At the GGA-PBEsol level, ZnYCa (#107) shows a bulk modulus B0 of 38 GPa.
At the r²SCAN+rVV10 level, CeAgTlCl₆ (#163) shows an electron occupation of the 6s subshell per thallium atom of 1.9, an occupied Tl 6s band center relative to the valence band maximum of -3.23 eV, an electron occupation of the 6p subshell per thallium atom of 0.7, an electron occupation of the 4d subshell per silver atom of 9.9, an occupied Ag 4d band center relative to the valence band maximum of -1.83 eV and an electron occupation of the 5d subshell per cerium atom of 1.9.
At the r²SCAN+rVV10 level, SnFeNa₂S₄ (#82) shows an electron effective mass m* of 5.80 m0.
At the r²SCAN+U shifted to the HSE06 gap level, Na₃FeSiO₇C (#11) shows an absorption threshold for vertical transitions at α = 1 μm⁻¹ of 4.14 eV, a theoretical onset energy in excess of the band gap Eg of 0.08 eV, an absorption threshold for vertical transitions at α = 10 μm⁻¹ of 4.43 eV, a 589 nm absorption coefficient due to k-conserving transitions of 0.00 per μm and a theoretical maximum power conversion efficiency of a 0.5 μm thick solar cell from direct absorption of 0.0 %.
According to r2SCAN meta-GGA, Hf₃Ba₄O₁₀ (#139) (at 300 K) has a κL,a of 5.3 W m⁻¹ K⁻¹, a lattice thermal conductivity along the b axis of 5.3 W m⁻¹ K⁻¹ and a κ_lat (c axis) of 2.8 W m⁻¹ K⁻¹.
According to GGA-PBEsol, Nb₅Mn₂ (#166) has a bulk modulus B0 of 205 GPa.
At the DSH+SOC level, Na2MgZnSTe2 (Cm) shows a theoretical energy gap of 3.26 eV.
According to RPBE, SnTi₂C MAX phase has an enthalpy of formation of -0.68 eV/atom.
According to r2SCAN meta-GGA, GaTi₅Sb₂ (#140) has a Re εr at 633 nm wavelength of 1.2 and an imaginary dielectric function ε2(633 nm) of 15.
At the r2SCAN meta-GGA level, InPdBa (#198) shows a plasma frequency ωp of 2.86 eV, a root mean square (RMS) electron velocity on the Fermi surface of 4.34 ×10⁵ m/s and a ρ0 × λ of 28.3 ×10⁻¹⁶ Ω m².
At the r2SCAN meta-GGA level, IrRh₃ (#139) shows an atomic volume of 13.9 Å3/atom.
At the r²SCAN shifted to the HSE06 gap level, In₂Pt₅S₆ (#14) shows a refractive index n (λ → ∞) of 4.05, a high-frequency dielectric constant of 16.4, an index of refraction at 589 nm of 3.93, a long-wavelength birefringence of 0.287, a birefringence Δn at 589 nm of 0.573 and an absorption threshold for vertical transitions at α = 1 μm⁻¹ of 0.79 eV.
At the r²SCAN+U level, In₄Fe₃MnO₁₂ (#187) shows a ρ_calc of 6.16 g/cm3 and an E_compound − E_competing phases of 12 meV per atom.
According to r²SCAN+U, V₄O₅F₇ (#1) has a stiffness coefficient c24 of 13.3 GPa, a stiffness coefficient c25 of 0.7 GPa, a stiffness coefficient c26 of 1.4 GPa, a stiffness coefficient c34 of -0.5 GPa, a stiffness coefficient c35 of 0.7 GPa and a stiffness coefficient c36 of -0.7 GPa.
At the GGA-PBEsol level, Sn2SiGe2 (R3m) shows a lowest zone-centre optic mode frequency (negative when imaginary) of 29.34 cm^-1.
At the GGA-PBEsol level, CsSbTe2 (R3m) shows a lowest zone-centre optic mode frequency (negative when imaginary) of 47.89 cm^-1.